DFT results

1. ZrVW (No. 74): DFT-PBEsol electron-phonon coupling constant λ 0.432, electrons' mean free path at 300 K 3.930 nm